Computed values

compound & symmetry & theory & result \\
\hline
CaIrS2O & Cmcm, orthorhombic & PBE & unit cell volume (20 atoms) 332.9 Å³; volume per atom 16.65 Å³ \\
tetragonal strontium nickel tungstate & - & PBE & unit cell volume (20 atoms) 251.5 Å³ \\
iron oxide (Fe4O5) & Cmcm, orthorhombic & r²SCAN0 & unit cell volume 352.4 Å³; number of formula units Z 4; volume per atom 9.790 Å³ \\
GeSi11 & P1 & GFN1-xTB (tight binding) & unit cell volume (Z = 1) 266.0 Å³ \\